* Zr2VC2N (I4/mmm, tetragonal): PBEsol+SOC (remark: another spin order may be lower) magnetic moment per formula unit 0.63 μB
* ScAlHf3MoN6 (C2): r²SCAN magnetic moment per formula unit 0.00 μB